Calculated properties

## Mg₄Ag₃Ge in R-3m
r²SCAN results
atomic volume: 18 Å^3/atom

## K₂LiTmCl₆ in P2₁/c
r2SCAN+rVV10 results
atomic volume: 25 Å^3/atom